Computed values

At the r²SCAN level, Zn₂Au₃Mg₂ [Cmmm] shows a product of resistivity and electron mean free path along the least favourable axis of 13.2 ×10⁻¹⁶ Ω m².